DFT results

r2SCAN predicts that La3YAl4S12 (Pm) (remark: without LO-TO splitting) has a highest Γ-point phonon frequency of 365 cm-1.